Calculated properties

r2SCAN+rVV10 with HSE06 band edges predicts that TiN(001) on Li2SiO3(100) (lithium metasilicate structure) has an n-SBH of 2.12 eV.

r2SCAN gives the (100) face of TaNb$_{2}$Ru$_{5}$ (#55) (slab thickness = 5.4 Å) a γ$_{surf}$ of 2.9 J m⁻².

r2SCAN gives TiCo$_{2}$PdSi$_{5}$ (#156) a formation enthalpy of -0.4 eV/atom.

r2SCAN+rVV10 gives Ca3RhBi2 (Pnma) a 4d-projected electron count per Rh site in the occupied bands of 8.8, a barycentre of the filled part of the Rh 4d band referenced to the Fermi energy of -1.64 eV, a 6s-projected electron count per Bi site in the occupied bands of 1.8, a barycentre of the filled part of the Bi 6s band referenced to the Fermi energy of -10.66 eV, a 6p-projected electron count per Bi site in the occupied bands of 4.5 and a barycentre of the filled part of the Bi 6p band referenced to the Fermi energy of -2.12 eV.

r2SCAN with spin–orbit coupling gives p-type transport in MgS$_{2}$O$_{6}$F$_{2}$ (#147) (remark: The holes are so heavy that they may hop rather than move in bands, which the calculation assumes) a maximum S²σ/τ at room temperature of 17 ×10¹⁰ W/(m K² s), a maximum S²σ/τ at 600 K of 16 ×10¹⁰ W/(m K² s) and a maximum S²σ/τ at 900 K of 14 ×10¹⁰ W/(m K² s).

r2SCAN gives ScHfRuRh (#216) an intensity reflection coefficient at 450 nm of 38 %, an intensity reflection coefficient at 550 nm of 45 %, an intensity reflection coefficient at 633 nm of 49 % and an intensity reflection coefficient at 650 nm of 52 %.

r2SCAN predicts that Ba$_{2}$Zn$_{3}$Al$_{4}$Si (#115) has a Bader partial charge averaged over Ba sites of 1.16 e, a Bader partial charge averaged over Zn sites of -0.98 e, a Bader partial charge averaged over Al sites of 0.58 e and a Bader partial charge averaged over Si sites of -1.68 e.

r2SCAN gives Ce$_{3}$Cr$_{2}$N$_{6}$ (#139) a Ce 5d partial density of states at the Fermi level per eV per Ce atom of 0.20, a Ce 4f partial density of states at the Fermi level per eV per Ce atom of 1.07, a Cr 3d partial density of states at the Fermi level per eV per Cr atom of 1.01 and a N 2p partial density of states at the Fermi level per eV per N atom of 0.15.

r2SCAN+rVV10 with HSE06 band edges predicts that P$\bar{4}$m2 InGaAs$_{2}$(112) [zincblende (110)] on an Ia$\bar{3}$ La$_{2}$O$_{3}$(110) substrate has a valence-band edge of InGaAs$_{2}$ above that of La$_{2}$O$_{3}$ of 2.89 eV and a conduction-band edge of InGaAs$_{2}$ above that of La$_{2}$O$_{3}$ of -1.46 eV.

r2SCAN+rVV10 predicts that AgMoBrCl6 (P1) has a shortest Mo–Cl distance of 2.25 Å and a shortest Ag–Br distance of 2.48 Å.

r2SCAN+U shifted to the HSE06 gap predicts that Bi$_{17}$W$_{3}$O$_{33}$ (#1) has a long-wavelength refractive index of 2.57, a clamped-ion dielectric permittivity ε(∞) of 6.63, a refractive index n (λ = 589 nm) of 2.54, a birefringence in the long-wavelength limit of 0.239, a birefringence at 589 nm of 0.348 and a direct absorption onset at α = 1 μm⁻¹ of 1.54 eV.

r2SCAN+rVV10 gives C$_{8}$H$_{10}$Br$_{2}$N$_{6}$Zn (#2) a volume per atom of 12 A^3/atom.